Computed values

According to r2SCAN, Fe3CoNi2 (space group P-3m1, no. 164) has a cell volume V (Z = 1) of 68.58 Å³.

According to PBEsol, TiV2AlC2 (space group P63/mmc) has a unit cell volume (12 atoms) of 133.6 Å³.

According to PBEsol, Hg4SSe2Te (space group I-42m, no. 121) has a volume of the unit cell (16 atoms) of 467.4 Å³ and a volume per atom of 29.21 Å³.

At the r2SCAN level, Ga3As2Sb (space group I-4m2, no. 119) shows a cell volume (12 atoms) of 296.6 Å³.